hexagonal Mg15Ga [P-6m2] | r2SCAN meta-GGA | E above hull 18 meV atom⁻¹ | E_coh per atom 1.79 eV per atom | total density of states (TDOS) at EF 0.36 per eV per atom | unenhanced Sommerfeld coefficient γ 13.6 mJ/(mol K²) | crystallographic density Dx 2.05 g/cm^3
orthorhombic Sc3FeGa5 [Amm2] | r2SCAN meta-GGA | E above hull 35 meV atom⁻¹ | E_coh per atom 3.99 eV per atom | total density of states (TDOS) at EF 0.42 per eV per atom | unenhanced Sommerfeld coefficient γ 8.91 mJ/(mol K²) | crystallographic density Dx 5.78 g/cm^3